Computed values

* Y4HfZr3O14 (#166): SevenNet-0+D3(BJ) (machine-learned potential) shear modulus (Hill average) 83.81 GPa, Young's modulus (Hill average) 216.0 GPa, elastic constant C11 275.1 GPa, elastic constant C12 111.8 GPa, elastic constant C13 119.7 GPa, elastic constant C33 282.7 GPa